Simulation summary

r2SCAN+rVV10 predicts that Li$_2$MgZnSb$_2$ (P-4m2) has a total magnetic moment of 0.00 μB per formula unit. r²SCAN predicts that ZnAl$_2$SiN$_4$ (Imma) has a total magnetic moment of 0.00 μB/formula unit. r²SCAN gives SrZn$_2$O$_3$ (Imm2) a total spin moment per formula unit of 0.00 μB. r2SCAN+rVV10 predicts that KInIBr$_3$ (Pm) has a total spin moment of 0.00 μB per formula unit. r²SCAN predicts that LuYSc$_2$O$_6$ (Pmn2$_1$) has a magnetic moment of 0.00 μB/formula unit. PBE gives Sb4Se3 (R-3m) a total magnetic moment of 0.00 μB per formula unit. mBEEF predicts that L12 Ni$_3$Ga has a magnetic moment per formula unit of 0.99 μB. r²SCAN predicts that HfTi$_7$ (P-6m2) has a net magnetic moment of 0.00 μB per formula unit. r²SCAN predicts that fully lithiated graphite (LiC$_6$) has a total magnetic moment of 0.00 μB per formula unit. HSE06 predicts that Ca$_2$In$_3$MnS$_8$ (R-3m) (remark: another spin order may be lower) has a net magnetic moment of 4.00 μB per formula unit. r²SCAN gives KSc$_{21}$Zr$_4$As$_{20}$Te$_{10}$ (C2/m) a total magnetic moment per formula unit of 0.00 μB. r²SCAN gives CuAuSn (I4/mmm) a total magnetic moment of 0.00 μB per formula unit. r2SCAN+rVV10 gives Y$_2$Hf$_4$O$_5$N$_4$ (C2/m) a total spin moment of 0.00 μB/formula unit. PBE gives FeCo2 (P-3m1) a net magnetic moment of 5.61 μB per formula unit. r²SCAN predicts that Ca$_6$Pb$_2$N (Fm-3m) has a net moment of 1.00 μB/formula unit. r2SCAN+rVV10 predicts that Ac$_2$SnCl$_2$ (P-3m1) has a total spin moment of 0.00 μB per formula unit. AM05+U predicts that CaEuFe$_4$Si$_4$ (Cmmm) (remark: another spin order may be lower) has a total magnetic moment of 8.79 μB per formula unit. r2SCAN+U predicts that K$_2$Os$_2$O$_9$ (P-1) has a total magnetic moment of 0.00 μB/formula unit. r²SCAN predicts that Cd₄Mg₂YNaTe₈ (P3̄m1, trigonal) has a total spin moment of 0.00 μB/formula unit. PBEsol gives MnPtFe10 (P1) (remark: doubtful; another spin order may be lower) a magnetic moment per formula unit of 0.51 μB. r2SCAN+rVV10 predicts that LiNbO3-type LiOsO3 (R3c) has a magnetic moment per formula unit of 0.00 μB. r2SCAN+rVV10 gives PdSi$_3$P$_4$ (I-42m) a net magnetic moment of 0.00 μB/formula unit. r2SCAN+rVV10 predicts that RuPo$_2$ (P2$_1$/m) has a total magnetic moment of 0.00 μB per formula unit. r²SCAN gives CsMnTiF$_7$ (Cmcm) (remark: another spin order may be lower) a total magnetic moment of 5.01 μB per formula unit. PBEsol gives LiZr$_3$In$_4$ (P4/mmm) a magnetic moment per formula unit of 0.00 μB. r²SCAN predicts that MgFeO$_2$ (P4/mmm) (remark: doubtful: the run may have ended in a false, metastable or unconverged electronic or spin state; another spin order may be lower) has a magnetic moment per formula unit of 4.0 μB. r²SCAN predicts that Ti$_2$NbPb (P4$_2$/mmc) has a magnetic moment per formula unit of 2.10 μB. r2SCAN+U predicts that Sr$_4$Fe$_3$ReO$_{12}$ (Im-3m) has a net moment per formula unit of 0.00 μB. r2SCAN+U predicts that double perovskite La$_2$MnTiO$_6$ has a total magnetic moment of 0.00 μB per formula unit. HSE06 gives elpasolite Rb$_2$KInF$_6$ a magnetic moment per formula unit of 0.00 μB. r2SCAN+rVV10 predicts that ThAs$_2$ (Pnma) has a total spin moment per formula unit of 0.00 μB. r²SCAN predicts that CuFeSe$_2$ (P-42m) has a net magnetisation per formula unit of 0.00 μ_B.